Calculated properties

dysprosium tungstate (Dy2W3O12) (C2/c); DFT-r2SCAN; electron density of states mass: 2.8 m_e; effective density of conduction states at 300 K: 1.2e+20 per cm³; distance to the next conduction band: 0.00 eV; hole mass: 4.8 m_e; hole density of states mass: 6.7 m_e; effective density of valence states at 300 K: 4.4e+20 per cm³